DFT results

trigonal Co2BiO6 in P-31m; PBEsol; unit-cell volume (Z = 1): 95.95 Å³
tetragonal TaPd5Al4 in P4/mmm; PET-OMat-S (machine-learned potential); unit-cell volume (Z = 1): 149.1 Å³; volume per atom: 14.91 Å³
orthorhombic K2CrSe2 in Cmc21; PBE; unit-cell volume (20 atoms): 594.4 Å³
rhombohedral LaBiO3 in R3c; HSE06; unit-cell volume (hexagonal axes, 30 atoms): 536.1 Å³
hexagonal PbBi in P-6m2; PET-OMAD-S (machine-learned potential); unit-cell volume: 60.20 Å³; number of atoms in the cell: 2
RbKBr2 in R-3m; BEEF-vdW; unit-cell volume (hexagonal axes): 498.9 Å³; number of formula units Z: 3; volume per atom: 41.58 Å³
Ca3Ir8B6 in Fmmm; r²SCAN; unit-cell volume: 925.5 Å³; number of formula units Z: 4
orthorhombic Ca2AcMg4Ge4 in Immm; r²SCAN; unit-cell volume (Z = 2): 513.5 Å³; volume per atom: 23.34 Å³
rhombohedral Ge4SiC5 in R3m; r2SCAN+rVV10; unit-cell volume (hexagonal axes): 376.4 Å³; number of formula units Z: 3; volume per atom: 12.55 Å³
MgSnP2 in Pca21; r²SCAN; unit-cell volume: 799.4 Å³; number of formula units Z: 8
monoclinic AgHg2AsS4 in Cm; r2SCAN+rVV10; unit-cell volume: 375.2 Å³; number of formula units Z: 2
orthorhombic Sb2MoO6 in Aea2; PET-OMat-S (machine-learned potential); unit-cell volume: 543.0 Å³; number of formula units Z: 4
rhombohedral NaErSe2 in R-3m; PBEsol; unit-cell volume (hexagonal axes): 296.5 Å³; number of atoms in the cell: 12
hexagonal Zn4InGaO7 in P63/mmc; PBE; unit-cell volume: 320.5 Å³; number of atoms in the cell: 26; volume per atom: 12.33 Å³
monoclinic Pb2HfTiO6 in Cm; SCAN+rVV10; unit-cell volume: 278.4 Å³; number of atoms in the cell: 20
Ti3Ag in Pm-3n; PET-OMAD-S (machine-learned potential); unit-cell volume (8 atoms): 130.0 Å³
orthorhombic NbWMo2 in Imm2; HSE06; unit-cell volume (Z = 2): 128.2 Å³
orthorhombic technetium tetrachloride in Cmmm; r2SCAN+rVV10; unit-cell volume: 236.7 Å³; number of atoms in the cell: 10; volume per atom: 23.67 Å³
Ga3InAsSb2P in Pm; HSEsol (remark: doubtful: the cell isn't fully relaxed); unit-cell volume (8 atoms): 205.8 Å³
tetragonal HfPd5Ge in P4/mmm; r²SCAN; unit-cell volume (Z = 1): 112.1 Å³; volume per atom: 16.01 Å³
rhombohedral calcium uranate; r2SCAN+rVV10; unit-cell volume (hexagonal axes, Z = 3): 226.6 Å³
rhombohedral Sb4SeS2 in R-3m; r2SCAN+D4; unit-cell volume (hexagonal axes): 572.0 Å³; number of formula units Z: 3
rhombohedral TaVMo2O11 in R3m; SevenNet-0+D3(BJ) (machine-learned potential); unit-cell volume (hexagonal axes): 673.0 Å³; number of atoms in the cell: 45
hexagonal HfCo6Si6 in P6/mmm; r²SCAN; unit-cell volume (13 atoms): 152.1 Å³
tetragonal BiSc2O2 in I4/mmm; r2SCAN+rVV10; unit-cell volume: 169.1 Å³; number of formula units Z: 2
orthorhombic Pt3IrS4 in Cmmm; r²SCAN; unit-cell volume: 296.0 Å³; number of atoms in the cell: 16
InSn7 in P-43m; r²SCAN; unit-cell volume (8 atoms): 282.7 Å³
orthorhombic V3Co4Ga in Fmmm; r²SCAN; unit-cell volume (Z = 4): 380.4 Å³
tetragonal Ti4PtCu in P4/mmm; BEEF-vdW; unit-cell volume (Z = 1): 95.78 Å³
tetragonal Pd4CuGaAs in P4/mmm; r²SCAN; unit-cell volume: 105.3 Å³; number of formula units Z: 1; volume per atom: 15.05 Å³
orthorhombic CaSe3 in Cmcm; HSE12s; unit-cell volume (16 atoms): 438.3 Å³
monoclinic Zn2Ti2SnO8 in C2/m; LC-ωPBE; unit-cell volume (26 atoms): 297.9 Å³